Computed values

[r²SCAN+rVV10] RbKSn2O3 [R-3m]: net spin moment = 0.00 μB per atom
[AM05] MnCoNi3 [Cm]: net spin moment = 1.13 μB per atom
[DFT (PBEsol)] SrMnSeO6 [P312]: net spin moment = 0.33 μB per atom
[r²SCAN+rVV10] Y2C electride [R-3m]: net spin moment = 0.10 μB per atom
[r2SCAN meta-GGA] MnBeB3 [P2/m] (remark: the magnetic order is undecided): net spin moment = 0.01 μB per atom
[r²SCAN+rVV10] ordered Mg0.25Zn0.75Se [I-42m]: net spin moment = 0.00 μB per atom
[DFT (PBEsol)] NbMn2Te6 [C2/m]: net spin moment = 0.50 μB per atom
[HSE06 hybrid DFT] Zr8Mo4O16(NO4)(PO4)7 [P1]: net spin moment = 0.00 μB per atom
[mBJ] LaMnSbO6 [P312], -1% biaxial strain in the (10-10) plane: net spin moment = 0.33 μB per atom
[r²SCAN+rVV10] Sc2Ni2In [P4/mbm]: net spin moment = 0.00 μB per atom
[r²SCAN+rVV10] C6H8MnN10O2 [Aea2]: net spin moment = 0.00 μB per atom
[r2SCAN meta-GGA] La8CoIrPt2 [P2/m]: net spin moment = 0.00 μB per atom
[r2SCAN meta-GGA] Y2AsN [R-3m]: net spin moment = 0.00 μB per atom
[r2SCAN meta-GGA] KCl2F8 [I422]: net spin moment = 0.09 μB per atom
[r²SCAN+rVV10] Zr2AlSb2 [P1]: net spin moment = 0.00 μB per atom
[r2SCAN meta-GGA] PdPtAu [P3m1]: net spin moment = 0.13 μB per atom